Simulation summary

orthorhombic AlV4C2 in Cmcm, orthorhombic by r2SCAN meta-GGA => volume-normalized absorption cross section of a small nanosphere in water (400–700 nm) 13 μm²/μm³, volume-normalized absorption cross section of a small nanosphere in water (700–1350 nm) 5.1 μm²/μm³
Sc3Ni4As4 in Immm by r2SCAN meta-GGA => volume-normalized absorption cross section of a small nanosphere in water (400–700 nm) 14 μm²/μm³, volume-normalized absorption cross section of a small nanosphere in water (700–1350 nm) 4.9 μm²/μm³
monoclinic RuMgLa in C2/m, monoclinic by r2SCAN meta-GGA => volume-normalized absorption cross section of a small nanosphere in water (400–700 nm) 15 μm²/μm³, volume-normalized absorption cross section of a small nanosphere in water (700–1350 nm) 4.5 μm²/μm³
tetragonal InPt7As2 in I4/mmm, tetragonal by r2SCAN meta-GGA => volume-normalized absorption cross section of a small nanosphere in water (400–700 nm) 15 μm²/μm³, volume-normalized absorption cross section of a small nanosphere in water (700–1350 nm) 3.9 μm²/μm³
orthorhombic AlZr5Sc2 in Amm2, orthorhombic by r2SCAN meta-GGA => volume-normalized absorption cross section of a small nanosphere in water (400–700 nm) 14 μm²/μm³, volume-normalized absorption cross section of a small nanosphere in water (700–1350 nm) 4.3 μm²/μm³
Sr3LaRh8 in R3m by r2SCAN meta-GGA => volume-normalized absorption cross section of a small nanosphere in water (400–700 nm) 19 μm²/μm³, volume-normalized absorption cross section of a small nanosphere in water (700–1350 nm) 3.3 μm²/μm³
orthorhombic Zn2CaSr in Pmc2_1, orthorhombic by r2SCAN meta-GGA => volume-normalized absorption cross section of a small nanosphere in water (400–700 nm) 50 μm²/μm³, volume-normalized absorption cross section of a small nanosphere in water (700–1350 nm) 4.7 μm²/μm³
tetragonal Zr2O in P4_2/mnm, tetragonal by r2SCAN meta-GGA => volume-normalized absorption cross section of a small nanosphere in water (400–700 nm) 13 μm²/μm³, volume-normalized absorption cross section of a small nanosphere in water (700–1350 nm) 6.7 μm²/μm³
monoclinic BiY6As2Se3 in C2/m, monoclinic by r2SCAN+rVV10 => volume-normalized absorption cross section of a small nanosphere in water (400–700 nm) 11 μm²/μm³, volume-normalized absorption cross section of a small nanosphere in water (700–1350 nm) 21 μm²/μm³
LaThNi2 in P21/m by r2SCAN meta-GGA => volume-normalized absorption cross section of a small nanosphere in water (400–700 nm) 15 μm²/μm³, volume-normalized absorption cross section of a small nanosphere in water (700–1350 nm) 4.9 μm²/μm³
orthorhombic BaN2F in Pmmn, orthorhombic by r2SCAN meta-GGA => volume-normalized absorption cross section of a small nanosphere in water (400–700 nm) 0.15 μm²/μm³, volume-normalized absorption cross section of a small nanosphere in water (700–1350 nm) 25 μm²/μm³
SrAlGeF in P4/nmm by r2SCAN meta-GGA => volume-normalized absorption cross section of a small nanosphere in water (400–700 nm) 2.0 μm²/μm³, volume-normalized absorption cross section of a small nanosphere in water (700–1350 nm) 0.48 μm²/μm³